DFT results

With r2SCAN+rVV10 with HSE06 band edges, we obtain for Sn_Ag in Ag2SnSe2S (Cmc2_1, no. 36) (remark: further charges may be stable) an unpaired-electron count n_unp at a net charge of +2 of 1 and an unpaired-electron count n_unp at a net charge of +1 of 0.00.

With r2SCAN+rVV10 with HSE06 band edges, we obtain for Na_W in 2H-WS2 (P6_3/mmc, no. 194) (remark: further charges may be stable) an unpaired-electron count n_unp at a net charge of 0 of 1 and an unpaired-electron count n_unp at a net charge of -2 of 1.

With r2SCAN with HSE06 band edges, we obtain for N_O in Ba2MgGe2O7 (P-42_1m, no. 113) (on the 2c site with fractional coordinates (0, 0.5, 0.84)) an unpaired-electron count n_unp at a net charge of +1 of 2, an unpaired-electron count n_unp at a net charge of 0 of 1 and an unpaired-electron count n_unp at a net charge of -1 of 0.00.

Calculations on Cl on O's site in kyawthuite (BiSbO4) (C2/c) (site 8f at 0.19 0.46 0.68) with r2SCAN with HSE06 band edges yield an unpaired-electron count n_unp at a net charge of +1 of 0.00, an unpaired-electron count n_unp at a net charge of 0 of 1 and an unpaired-electron count n_unp at a net charge of -1 of 0.00.

Calculations on Al_Zn in columbite-type ZnV2O6 with r2SCAN with HSE06 band edges (remark: further charges may be stable) yield an unpaired-electron count n_unp at a net charge of +1 of 0.00 and an unpaired-electron count n_unp at a net charge of 0 of 1.

Calculations on V_O in walstromite (BaCa2Si3O9) (site multiplicity 2, Wyckoff letter i, coordinates 0.23, 0.6, 0.88) with r2SCAN with HSE06 band edges (remark: further charges may be stable) yield an unpaired-electron count n_unp at a net charge of +2 of 0.00, an unpaired-electron count n_unp at a net charge of 0 of 0.00 and an unpaired-electron count n_unp at a net charge of -1 of 1.

With r2SCAN with HSE06 band edges, we obtain for V_Al in ZnAlAsSe (R3m, no. 160) an unpaired-electron count n_unp at a net charge of +3 of 0.00, an unpaired-electron count n_unp at a net charge of +1 of 0.00, an unpaired-electron count n_unp at a net charge of 0 of 3, an unpaired-electron count n_unp at a net charge of -1 of 2, an unpaired-electron count n_unp at a net charge of -2 of 1 and an unpaired-electron count n_unp at a net charge of -3 of 0.00.

Calculations on N on O's site in PdSeO3 (P21/m) (site 2e at 0.29 0.25 0.94) with r2SCAN+rVV10 with HSE06 band edges yield an unpaired-electron count n_unp at a net charge of +1 of 0.00, an unpaired-electron count n_unp at a net charge of 0 of 1 and an unpaired-electron count n_unp at a net charge of -1 of 0.00.

Calculations on V_Ag in Ag2Al2SeS3 (C2, no. 5) with r2SCAN with HSE06 band edges (remark: further charges may be stable) yield an unpaired-electron count n_unp at a net charge of 0 of 1 and an unpaired-electron count n_unp at a net charge of -1 of 0.00.

Calculations on interstitial As in β-Ga2O3 (C2/m) with r2SCAN with HSE06 band edges (remark: further charges may be stable) yield an unpaired-electron count n_unp at a net charge of +5 of 0.00, an unpaired-electron count n_unp at a net charge of +3 of 0.00, an unpaired-electron count n_unp at a net charge of +1 of 0.00 and an unpaired-electron count n_unp at a net charge of 0 of 1.

Calculations on N_O in BiZn2VO6 (P-1, no. 2) (site multiplicity 2, Wyckoff letter i, coordinates 0.44, 0.62, 0.19) with r2SCAN with HSE06 band edges yield an unpaired-electron count n_unp at a net charge of +1 of 0.00, an unpaired-electron count n_unp at a net charge of 0 of 1 and an unpaired-electron count n_unp at a net charge of -1 of 0.00.

With r2SCAN with HSE06 band edges, we obtain for V_F in Cs2HfF6 (P-3m1, no. 164) an unpaired-electron count n_unp at a net charge of +1 of 0.00, an unpaired-electron count n_unp at a net charge of 0 of 1 and an unpaired-electron count n_unp at a net charge of -1 of 0.00.

Calculations on Na_Ca in Ca4(CN2)N2 (Pnma, no. 62) (on the 4c site with fractional coordinates (0.38, 0.25, 0.88)) with r2SCAN with HSE06 band edges (remark: further charges may be stable) yield an unpaired-electron count n_unp at a net charge of +2 of 1, an unpaired-electron count n_unp at a net charge of 0 of 1 and an unpaired-electron count n_unp at a net charge of -1 of 0.00.

With r2SCAN with HSE06 band edges, we obtain for v_N in Ba2VN3 (Cmce, no. 64) (Wyckoff site 8f, x = 0, y = 0.1, z = 0.37) (remark: further charges may be stable) an unpaired-electron count n_unp at a net charge of +2 of 1 and an unpaired-electron count n_unp at a net charge of +1 of 0.00.

Calculations on C on O's site in Nb9O21(PO4) (I-4) (site 8g at 0.05 0.12 -0.0) with r2SCAN with HSE06 band edges (remark: By its imaginary polar vibration the perfect crystal would distort at 0 K, and these numbers are for the undistorted form) yield an unpaired-electron count n_unp at a net charge of +4 of 0.00, an unpaired-electron count n_unp at a net charge of +2 of 0.00, an unpaired-electron count n_unp at a net charge of +1 of 1 and an unpaired-electron count n_unp at a net charge of -2 of 0.00.

With r2SCAN with HSE06 band edges, we obtain for N on O's site in LiNbO3-type ZnSnO3 (R3c) an unpaired-electron count n_unp at a net charge of +1 of 2, an unpaired-electron count n_unp at a net charge of 0 of 1 and an unpaired-electron count n_unp at a net charge of -1 of 0.00.

Calculations on Ba_La in BaLa2ZnO5 (I4/mcm, no. 140) with r2SCAN with HSE06 band edges (remark: further charges may be stable) yield an unpaired-electron count n_unp at a net charge of 0 of 1 and an unpaired-electron count n_unp at a net charge of -1 of 0.00.

With r2SCAN with HSE06 band edges, we obtain for Ga on Nb's site in Sr2GaNbO6 (I4/m) an unpaired-electron count n_unp at a net charge of 0 of 2, an unpaired-electron count n_unp at a net charge of -1 of 1 and an unpaired-electron count n_unp at a net charge of -2 of 0.00.

Calculations on O_i in Sr7Zr(BO3)6 (R-3, no. 148) with r2SCAN with HSE06 band edges (remark: further charges may be stable) yield an unpaired-electron count n_unp at a net charge of 0 of 0.00, an unpaired-electron count n_unp at a net charge of -1 of 1 and an unpaired-electron count n_unp at a net charge of -2 of 0.00.

Calculations on V_S in BaCuScS3 (Cmcm, no. 63) (Wyckoff site 8f, x = 0, y = 0.37, z = 0.55) with r2SCAN with HSE06 band edges (remark: further charges may be stable) yield an unpaired-electron count n_unp at a net charge of +2 of 0.00, an unpaired-electron count n_unp at a net charge of +1 of 1 and an unpaired-electron count n_unp at a net charge of 0 of 0.00.

With r2SCAN with HSE06 band edges, we obtain for V_Zr in Bi2ZnZrO6 (R3, no. 146) (remark: further charges may be stable) an unpaired-electron count n_unp at a net charge of +1 of 1, an unpaired-electron count n_unp at a net charge of 0 of 2 and an unpaired-electron count n_unp at a net charge of -4 of 0.00.

With r2SCAN with HSE06 band edges, we obtain for Al_Hf in BaHfF6 (Cmme, no. 67) (remark: further charges may be stable) an unpaired-electron count n_unp at a net charge of 0 of 1 and an unpaired-electron count n_unp at a net charge of -1 of 0.00.

With r2SCAN with HSE06 band edges, we obtain for Sn_Bi in BaBi2O6 (P-31m, no. 162) an unpaired-electron count n_unp at a net charge of +2 of 1, an unpaired-electron count n_unp at a net charge of 0 of 1 and an unpaired-electron count n_unp at a net charge of -1 of 0.00.

With r2SCAN with HSE06 band edges, we obtain for Ge_N in β-Ge3N4 (P6_3/m, no. 176) (6h position, fractional coordinates 0.33, 0.3, 0.25) (remark: further charges may be stable) an unpaired-electron count n_unp at a net charge of +3 of 0.00, an unpaired-electron count n_unp at a net charge of +2 of 1, an unpaired-electron count n_unp at a net charge of +1 of 0.00, an unpaired-electron count n_unp at a net charge of 0 of 1 and an unpaired-electron count n_unp at a net charge of -1 of 0.00.

Calculations on V_In in Bi3InMo2O12 (C2/c, no. 15) with r2SCAN with HSE06 band edges (remark: further charges may be stable) yield an unpaired-electron count n_unp at a net charge of +2 of 1, an unpaired-electron count n_unp at a net charge of +1 of 2 and an unpaired-electron count n_unp at a net charge of -3 of 0.00.

With r2SCAN with HSE06 band edges, we obtain for Fe_Zn in Sr9Cu2Zn4O14 (C2/m, no. 12) (site multiplicity 4, Wyckoff letter i, coordinates 0.39, 0, 0.8) an unpaired-electron count n_unp at a net charge of +1 of 5 and an unpaired-electron count n_unp at a net charge of 0 of 4.

Calculations on Cr on Si's site in BaSi4O9 (P321) (site 6g at 0.15 0.66 0.41) with r2SCAN with HSE06 band edges yield an unpaired-electron count n_unp at a net charge of +2 of 0.00, an unpaired-electron count n_unp at a net charge of +1 of 1, an unpaired-electron count n_unp at a net charge of 0 of 2, an unpaired-electron count n_unp at a net charge of -1 of 3 and an unpaired-electron count n_unp at a net charge of -2 of 4.

With r2SCAN+rVV10 with HSE06 band edges, we obtain for V_Mg in MgZnSe2 (R3m, no. 160) an unpaired-electron count n_unp at a net charge of +2 of 0.00, an unpaired-electron count n_unp at a net charge of -1 of 1 and an unpaired-electron count n_unp at a net charge of -2 of 0.00.

Calculations on V_O in Y3O4Br (Cmcm, no. 63) (on the 4c site with fractional coordinates (0, 0.57, 0.25)) with r2SCAN with HSE06 band edges yield an unpaired-electron count n_unp at a net charge of +2 of 0.00, an unpaired-electron count n_unp at a net charge of +1 of 1, an unpaired-electron count n_unp at a net charge of 0 of 0.00 and an unpaired-electron count n_unp at a net charge of -1 of 1.

With r2SCAN with HSE06 band edges, we obtain for Mo_i in Pb2ZrTiO6 (R3m, no. 160) (remark: further charges may be stable) an unpaired-electron count n_unp at a net charge of +6 of 0.00, an unpaired-electron count n_unp at a net charge of +5 of 1, an unpaired-electron count n_unp at a net charge of +4 of 2, an unpaired-electron count n_unp at a net charge of +2 of 4, an unpaired-electron count n_unp at a net charge of +1 of 3 and an unpaired-electron count n_unp at a net charge of 0 of 2.

With r2SCAN with HSE06 band edges, we obtain for interstitial O in hexagonal Y2O2S (P-3m1) an unpaired-electron count n_unp at a net charge of +2 of 0.00, an unpaired-electron count n_unp at a net charge of +1 of 1, an unpaired-electron count n_unp at a net charge of 0 of 0.00 and an unpaired-electron count n_unp at a net charge of -2 of 0.00.

With r2SCAN with HSE06 band edges, we obtain for Mg on Ga's site in Ba2InGaO5 (Imma) (remark: further charges may be stable) an unpaired-electron count n_unp at a net charge of 0 of 1 and an unpaired-electron count n_unp at a net charge of -1 of 0.00.